Computed values

| Compound | Symmetry | Functional | Remark | Energy of formation [eV/atom] | observed |
|---|---|---|---|---|---|
| SrNdCo3 | Cmc21 | r²SCAN | - | 0.14 | - |
| RbInGeCl6 | P-1 | r²SCAN | - | -1.45 | - |
| Ta2RuFe3 | P63/mmc | HSE | doubtful: it includes the strain energy of another functional's geometry | -0.08 | - |
| LaAlSe3 | R-3c | MS1 | - | -1.40 | - |
| downeyite (SeO2) | - | GGA-PBEsol | - | -0.75 | formation enthalpy -230 kJ/mol, or -0.795 eV/atom (298 K) |
| MgHg2Be2Se5 | I-4m2 | r²SCAN | - | -0.69 | - |
| YVSe4 | I41/a | AM05 | - | -0.95 | - |
| MgRu2O6 | P-31m | r²SCAN | - | -1.48 | - |
| GeSb | R3m | r²SCAN | - | 0.12 | - |
| Ta2Se | P-3m1 | optB86b-vdW | - | -0.17 | - |
| RaGaO6I | P312 | GGA-PBEsol | - | -1.54 | - |
| Li5MgHf18N24 | Cmmm | r²SCAN | - | -1.82 | - |
| Co4HfZrGe4 | Cmmm | LAK | doubtful: it includes the strain energy of another functional's geometry | -0.23 | - |
| BaMg2RhGa | P4/mmm | r²SCAN | - | -0.44 | - |
| filled skutterudite PrFe4P12 | - | PBE0 | - | -0.43 | - |
| NiHf2S4 | Cm | r²SCAN | - | -1.53 | - |